DFT results

[r²SCAN] NiC4N6 in P42/mnm: CV,m at 50 K = 32 J/(mol K), CV,m at 100 K = 79 J/(mol K), CV,m at 200 K = 140 J/(mol K), CV,m at 298 K = 172 J/(mol K), CV,m at 600 K = 218 J/(mol K), CV,m at 1000 K = 243 J/(mol K)
[r2SCAN+rVV10] Mg(BF4)2 in C2/m: CV,m at 50 K = 42 J/(mol K), CV,m at 100 K = 86 J/(mol K), CV,m at 200 K = 146 J/(mol K), CV,m at 298 K = 185 J/(mol K), CV,m at 600 K = 239 J/(mol K), CV,m at 1000 K = 260 J/(mol K)
[r²SCAN] monoclinic La2 Mn1 S6 Zr1 in P21/c: CV,m at 50 K = 67 J/(mol K), CV,m at 100 K = 147 J/(mol K), CV,m at 200 K = 213 J/(mol K), CV,m at 298 K = 231 J/(mol K), CV,m at 600 K = 245 J/(mol K), CV,m at 1000 K = 248 J/(mol K)
[r2SCAN+rVV10] monoclinic C12H8FeMoN2O4 in P21/m: CV,m at 50 K = 59 J/(mol K), CV,m at 100 K = 123 J/(mol K), CV,m at 200 K = 218 J/(mol K), CV,m at 298 K = 297 J/(mol K), CV,m at 600 K = 470 J/(mol K), CV,m at 1000 K = 574 J/(mol K)